{"compound": "LiPr2(CN2)2F3", "space_group": "C2/c", "method": "r2SCAN meta-GGA", "C rms displacement from equilibrium along a, ⟨u_a²⟩^(1/2), at 298 K [Å]": 0.082, "rms displacement of C along the b axis at 298 K [Å]": 0.089, "C c-axis RMS displacement at 298 K [Å]": 0.088, "N rms displacement from equilibrium along a, ⟨u_a²⟩^(1/2), at 298 K [Å]": 0.092, "rms displacement of N along the b axis at 298 K [Å]": 0.109, "N c-axis RMS displacement at 298 K [Å]": 0.107}
{"compound": "IrCrF6", "space_group": "R-3, no. 148", "method": "r2SCAN+U", "Cr c-axis RMS displacement at 298 K [Å]": 0.065, "u_rms of Cr perpendicular to c at 298 K [Å]": 0.067, "Ir c-axis RMS displacement at 298 K [Å]": 0.061, "u_rms of Ir perpendicular to c at 298 K [Å]": 0.063, "F c-axis RMS displacement at 298 K [Å]": 0.101, "u_rms of F perpendicular to c at 298 K [Å]": 0.092}